{"compound": "a-(SiO2)0.744(La2O3)0.128(MgO)0.093(K2O)0.035", "method": "r²SCAN+rVV10", "remark": "a learned potential made the glass", "optical dielectric constant": 2.76, "relative permittivity ε_r (static)": 9.15}
{"compound": "Cu2Ag2Cl5", "space_group": "P21/m, no. 11", "method": "r²SCAN+rVV10", "electron effective mass m* [m_0]": 7.00}